Ga1 Sn1 Sr1 [P6₃/mmc] was studied in PBEsol + spin-orbit coupling, where its plasma energy ħω_p equals 2.0 eV, its root mean square electron velocity on the Fermi surface equals 0.49 ×10⁶ m/s, its Allen–Dynes logarithmically averaged phonon energy equals 10 meV, its root-mean-square phonon energy ħω_2 weighted by electron–phonon coupling equals 13 meV, its λ⟨(ħω)²⟩ equals 32 meV² and its phonon energy at 50% of the integrated e-ph coupling strength λ equals 11 meV. Within DFT-r2SCAN, Zr2Ti4In3 [C2/m] is found to have an E_form of -0.20 eV atom⁻¹. SnWO4 [I41md] was studied in DFT-r2SCAN (remark: doubtful: two programs disagree under PBEsol), where its reflectance at 589 nm equals 28.26 % and its Im(ñ) at 589 nm equals 1.159. Within PBEsol+DMFT, N1 Nb1 Ti1 [P4/nmm] is found to have a calculated energy band gap of 0.00 eV.